DFT results

compound & space group & case & theory & remark & result \\
\hline
cubic Mg$_{2}$La$_{6}$CO & Fm-3m, no. 225 & - & r2SCAN & - & 2p orbital population per O atom (occupied states) 4.8; E$_{F}$-referenced center of mass of the occupied O 2p partial DOS -4.70 eV \\
trigonal Au$_{2}$Cu$_{2}$Mo & P-3m1, no. 164 & - & LAK & doubtful: it includes the strain energy of another functional's geometry & ΔE$_{f}$ 0.22 eV per atom \\
tetragonal Rh$_{3}$FeTi$_{4}$ & P4/mmm, no. 123 & - & r2SCAN & - & EFG tensor eigenvalue V$_{zz}$ for Fe 2.31 ×10²¹ V/m²; Fe-site field-gradient asymmetry parameter 0.00 \\
tetragonal GaNi$_{2}$LaAs & P4/nmm, no. 129 & - & r2SCAN & - & magnitude of the Ga quadrupole coupling constant 10.9 MHz; Ga NQR frequency ν$_{NQR}$ (highest line) 5.46 MHz; EFG tensor eigenvalue V$_{zz}$ for As 3.23 ×10²¹ V/m²; As-site field-gradient asymmetry parameter 0.00; magnitude of the As quadrupole coupling constant 24.3 MHz; As NQR frequency ν$_{NQR}$ (highest line) 12.1 MHz \\
orthorhombic LiCs$_{2}$GeBr$_{5}$ & Cmc2$_{1}$, no. 36 & - & r2SCAN+rVV10 & - & occupied Br 4p band centre relative to the VBM -1.51 eV \\
pyrite-type CdS$_{2}$ & - & - & AMSET without the carriers' screening of phonons (r2SCAN's bands fitted to HSE06's, with spin-orbit coupling) & - & μ$_{n}$ at 900 K from AMSET 5 cm²/(V s); maximum n-type power factor at 900 K (AMSET) 16.1 μW/(cm K²); thermoelectric power from AMSET for 10¹⁹ electrons/cm³ at 900 K -540 uV/K; ZT at optimal n-type doping (T = 900 K, assumed κ$_{L}$) 0.88; electron drift mobility along the second-best axis at T = 900 K from AMSET 5 cm²/(V s); polar optical phonon scattering rate of electrons in the pure crystal at 900 K 405.8 per ps \\
cubic TlHg$_{2}$La & Fm-3m, no. 225 & neutral thallium vacancy, 32-atom supercell & r2SCAN & - & average outward movement of the atoms coordinating the defect site -0.298 Å; maximum change in position of a host atom 0.298 Å \\
rhombohedral RhPt$_{3}$Te$_{8}$ & R-3m, no. 166 & - & r2SCAN+rVV10 & - & ΔE$_{f}$ -0.41 eV per atom \\
(01-12) rhombohedral MgB$_{9}$N surface & R-3m, no. 166 & terminated by Mg (out of MgN), with N (out of MgN) and B beneath & r2SCAN & - & isotropic surface stress f (tensile positive) -2.6 N/m \\
Ca2LaAg6 & P6/mmm & - & r2SCAN & - & magnitude of the La quadrupole coupling constant 15.5 MHz; La NQR frequency ν$_{NQR}$ (highest line) 3.31 MHz; EFG tensor eigenvalue V$_{zz}$ for Ag 8.63 ×10²¹ V/m²; Ag-site field-gradient asymmetry parameter 0.01 \\
Li3SbO4 & P2/c & F on O's site, site 4g at 0.26 0.14 0.02 & r2SCAN with HSE06 band edges & - & ZPL for capture of a valence-band hole (initial charge state -1) 3.71 eV; E$_{rel}$ (h⁺ capture at q = -1) 1.39 eV; average phonon energy ⟨ħω⟩ for hole trapping at a defect of charge -1 63 meV; lower-bound estimate of the Huang–Rhys parameter S for hole trapping in charge state -1 22.0; classical hole capture barrier (q = -1) 0.97 eV; PL peak position for radiative hole capture by the -1 charge state 2.32 eV \\
monoclinic C$_{13}$H$_{18}$O$_{2}$S$_{5}$ & C2/c, no. 15 & - & r2SCAN+rVV10 & - & DOS effective mass m$_{d}$* of the conduction band 5.2 m0; conduction-band effective DOS at 300 K 3e+20 cm^-3; spacing of the two lowest CBs 0.00 eV; hole mass 6.3 m0; valence-band density-of-states effective mass 5.5 m0; effective DOS N$_{v}$ (T = 300 K) 3.3e+20 cm^-3 \\
Cu3Au-type Ni$_{3}$Pt & - & ferromagnetic order & LDA & - & density of electronic states g(E) within roughly 0.4 eV on either side of the Fermi level 1.639 states/eV per atom; spin polarisation of the electronic states near the Fermi level -39.90 %; maximum site-projected spin moment 0.610 μB \\
triclinic Ge$_{7}$Si$_{9}$ & P1, no. 1 & free holes & r2SCAN + spin-orbit coupling & The undoped crystal's own electrons and holes change the coefficient by 10 μV/K or more up to 10¹⁹ per cm³ at 900 K, and the second set's often at heavier doping and lower temperature too. Those values hang on the gap, and on giving electrons and holes the same relaxation time. r2SCAN usually makes a gap too narrow. HSE06 gives these bands a gap of 1.00 eV & thermoelectric power at 900 K and a carrier density of 1e+18 cm⁻³ 194 uV/K; thermoelectric power at 900 K and a carrier density of 1e+19 cm⁻³ 406 uV/K; thermoelectric power at 900 K and a carrier density of 1e+20 cm⁻³ 240 uV/K; thermoelectric power at 900 K and a carrier density of 1e+21 cm⁻³ 80 uV/K \\
monoclinic Pu$_{3}$ScRb$_{2}$O$_{12}$ & C2/m, no. 12 & - & r2SCAN+U & - & mean atomic volume 17.8 Å3/atom \\
tetragonal Zr$_{3}$Sr$_{4}$O$_{10}$ & I4/mmm, no. 139 & - & r2SCAN & has imaginary modes & optical permittivity ε$_{opt}$ 4.05; real part of the refractive index 2.01; optical birefringence 0.010; R (below E$_{g}$) 0.113; optical polarizability 30.2 Å³ per formula unit; highest polar longitudinal optical phonon frequency 754 cm-1 \\
Ca2Rh2AsP & Pmc21 & - & r2SCAN & metallic, and in good metals electrons carry most of the heat & B/G 2.40; speed of longitudinal sound waves 5.12 km/s; speed of sound (transverse waves) 2.65 km/s; mean sound speed 2.97 km/s; T$_{Debye}$ 325 K; minimum lattice thermal conductivity 0.79 W m⁻¹ K⁻¹ \\
cubic Fe$_{3}$Al (111) grown on W (111) (Pm-3n) & - & - & r2SCAN+rVV10 & - & work of interfacial separation 6.29 J/m^2; minimum atom–atom distance between film and substrate 2.47 Å; work function of the film minus that of the substrate -0.55 eV \\
monoclinic PaGeO$_{4}$Cl & C2/m, no. 12 & - & r2SCAN & - & 6d orbital population per Pa atom (occupied states) 1.6; occupied Pa 6d band centre relative to the VBM -3.31 eV; 5f orbital population per Pa atom (occupied states) 1.4; occupied Pa 5f band centre relative to the VBM -2.09 eV; 4s orbital population per Ge atom (occupied states) 0.6; occupied Ge 4s band centre relative to the VBM -8.01 eV \\
monoclinic neodymium tantalate & C2/c, no. 15 & - & r2SCAN & - & Nd RMS displacement per axis at 0 K 0.031 Å; Ta RMS displacement per axis at 0 K 0.028 Å; O RMS displacement per axis at 0 K 0.055 Å \\
rhombohedral Pu$_{3}$ThK$_{4}$Se$_{8}$ & R-3m, no. 166 & - & r2SCAN+rVV10 & - & net spin moment 1.00 Bohr magnetons per atom \\
tetragonal MnSr$_{2}$O$_{2}$Cl$_{2}$ & I4/mmm, no. 139 & - & PBEsol & - & wavenumber of the lowest-lying optical phonon at the Brillouin zone centre (negative if imaginary) 85.86 cm-1 \\
V4W2Al3 & P-1 & - & r2SCAN & - & reflectance at a wavelength of 450 nm 53 %; reflectance at a wavelength of 550 nm 54 %; reflectance at a wavelength of 633 nm 55 %; reflectance at a wavelength of 650 nm 55 % \\
(20-1) monoclinic Al$_{2}$Cu$_{2}$Se$_{3}$S surface & C2, no. 5 & Se-terminated, with Al beneath, from the bulk band edges & HSE06 & - & conduction band minimum below the vacuum level 3.55 eV \\